Simulation summary

Zn₂GeTe₃ (P3m1) was studied in HSE06@PBE, where its calculated band gap equals 1.26 eV.

Li5CuO3 (Cmme) was studied in HSE, where its calculated band gap equals 3.02 eV.

Na2TiF6 (P-31m) was studied in r²SCAN, where its density equals 3.01 g/cm³, its energy above competing phases equals 12 meV/atom and its cohesive energy equals 4.80 eV/atom. As measured, Na2TiF6 (hexagonal, P-3m1) has a density of 2.78 g/cm³.

ZnPbS₂ (Pnma) was studied in r²SCAN, where its volume equals 23.8 Å³ per atom.

Within GGA-PBE, K2PbO3 (Cmc21) is found to have a density of 4.74 g/cm³, an energy above competing phases of -39 meV/atom and a cohesive energy of 3.57 eV/atom.

Lu2HfSe4 (Cmmm) was studied in r2SCAN+rVV10, where its share of sunlight that a flat surface absorbs equals 60 %, its plasmonic quality −ε1/ε2 at 633 nm equals 0.00, its reflectance at 633 nm equals 18 %, its transmittance of daylight through a film 200 nm thick equals 4 % and its contrast of the reflectance between polarisations at 633 nm equals 17 points.

Within EAM (force field), Nb (uniaxially strained by -2% along [110]) is found to have an energy relative to the unstrained cell of 2.462 meV/atom and a uniaxial stress, positive in tension of -2.232 GPa.

Within GGA-PBE, PdTiF6 (R-3) is found to have a largest atomic moment of 1.37 μB, a magnetisation of 0.00 T and a lead of parallel spins over the best other order of -22 meV per magnetic atom.

InAgS₂ (R3̄m) (constrained to the NaInS₂ lattice) was studied in HSE, where its calculated band gap equals 0.95 eV. As measured, unstrained InAgS2 (chalcopyrite, I-42d) has a band gap of 1.87 eV (direct).

defect chalcopyrite Ga₂ZnTe₄ was studied in r2SCAN+rVV10, where its density equals 5.64 g/cm³, its energy above competing phases equals -17 meV/atom and its cohesive energy equals 2.98 eV/atom. As measured, it has a density of 5.67 g/cm³ (defect chalcopyrite, structure uncertain).

BeZnGeS₄ (I4̄) was studied in HSE, where its net magnetic moment equals 0.00 μB per atom.

Within PBE+D3(BJ), HAlO₂ (Cmc2₁) (+1.6% equibiaxial strain in (010)) is found to have a static dielectric constant of 8.0.